DFT results

Compound; Space group; Case; Functional; Result
hexagonal YZnGa; P6_3mc; pressure: 4 GPa; PET-OMat-S (machine-learned potential); frequency of the lowest Γ-point optical mode (negative values denote imaginary frequencies) 120.5 1/cm
pyrite-type MgO2; -; -3% biaxial strain parallel to (001); HISS; frequency of the lowest Γ-point optical mode (negative values denote imaginary frequencies) 220.8 1/cm
hexagonal PbTe; P6_3/mmc; +2.4% biaxial strain parallel to (11-20); GFN1-xTB (tight binding); frequency of the lowest Γ-point optical mode (negative values denote imaginary frequencies) 26.41 1/cm
cubic TaCr2; Fd-3m; -; optB88-vdW; frequency of the lowest Γ-point optical mode (negative values denote imaginary frequencies) 146.8 1/cm
hexagonal Hg3S2Te; P6_3mc; -; Stillinger-Weber (force field); frequency of the lowest Γ-point optical mode (negative values denote imaginary frequencies) 21.51 1/cm
cubic Sc2PtPd; Fm-3m; -; SG4; frequency of the lowest Γ-point optical mode (negative values denote imaginary frequencies) 71.87 1/cm
rhombohedral PdPt2Bi2; R-3m; -2% biaxial strain parallel to (0001); HSE06; frequency of the lowest Γ-point optical mode (negative values denote imaginary frequencies) 80.74 1/cm
orthorhombic CdHg4Se3Te2; Imm2; +1.6% biaxial strain parallel to (001); r²SCAN; frequency of the lowest Γ-point optical mode (negative values denote imaginary frequencies) 15.11 1/cm
orthorhombic CdCoF5; Immm; -; SevenNet-l3i5 (machine-learned potential); frequency of the lowest Γ-point optical mode (negative values denote imaginary frequencies) 49.03 1/cm
tetragonal Nb3Zn2In; P4/mmm; -; MACE-MPA-0 (machine-learned potential); frequency of the lowest Γ-point optical mode (negative values denote imaginary frequencies) 76.34 1/cm
rhombohedral Mg3In2O6; R3m; -; PBEsol; "frequency of the lowest Γ-point optical mode (negative values denote imaginary frequencies) 57.56 1/cm; average electronic part of the relative permittivity 3.944; isotropically averaged refractive index n(λ → ∞) 1.986"
IrRhIn2; P4/mmm; -; PBEsol; frequency of the lowest Γ-point optical mode (negative values denote imaginary frequencies) 64.41 1/cm
hexagonal TiNbWN3; P-6; -; MACE-MPA-0 (machine-learned potential); frequency of the lowest Γ-point optical mode (negative values denote imaginary frequencies) 137.0 1/cm
trigonal Pt3Cd2; P-3m1; -; HSE06; frequency of the lowest Γ-point optical mode (negative values denote imaginary frequencies) 39.99 1/cm
Y3AsTe2; P-3m1; +1.5% biaxial strain in the (0001) plane; PBEsol; frequency of the lowest Γ-point optical mode (negative values denote imaginary frequencies) 84.83 1/cm
cubic ZrCo4Sn; F-43m; -; r²SCAN; frequency of the lowest Γ-point optical mode (negative values denote imaginary frequencies) 73.73 1/cm
orthorhombic RbKAlF5; Pmmm; -; vdW-DF3-opt2; frequency of the lowest Γ-point optical mode (negative values denote imaginary frequencies) 72.24 1/cm
Ca4Mn4Sn3Ge; I4mm; on the lattice of Sr4Mn4Sn3Ge; PBEsol; frequency of the lowest Γ-point optical mode (negative values denote imaginary frequencies) 57.04 1/cm
tetragonal Nb2Ru; P4/mmm; -; GAM; frequency of the lowest Γ-point optical mode (negative values denote imaginary frequencies) 105.7 1/cm
C10H16N2O3Se4; C2/c; on the lattice of C10H16N2O3S4; HSE06+D3(BJ); frequency of the lowest Γ-point optical mode (negative values denote imaginary frequencies) 16.77 1/cm
Ca4ZnSe5; I-4m2; -; PBEsol; "frequency of the lowest Γ-point optical mode (negative values denote imaginary frequencies) 19.85 1/cm; average electronic part of the relative permittivity 4.599; isotropically averaged refractive index n(λ → ∞) 2.144; linear birefringence (e-ray index minus o-ray index) -0.046"
tetragonal Mg3BN3; P4/mmm; -; PBEsol; "frequency of the lowest Γ-point optical mode (negative values denote imaginary frequencies) 145.3 1/cm; mean phonon thermal conductivity κph at a temperature of 300 K 15.72 W/(m·K); κL (⊥ c, 300 K) 18.39 W/(m·K); lattice thermal conductivity (κxx + κyy + κzz)/3 at room temperature with one isotope per element 16.18 W/(m·K)"
tetragonal YOsGe3; I4mm; -; PBEsol; frequency of the lowest Γ-point optical mode (negative values denote imaginary frequencies) 93.06 1/cm
Ta3Tl; P4/mmm; at 4.5 GPa; HSE06; frequency of the lowest Γ-point optical mode (negative values denote imaginary frequencies) 115.0 1/cm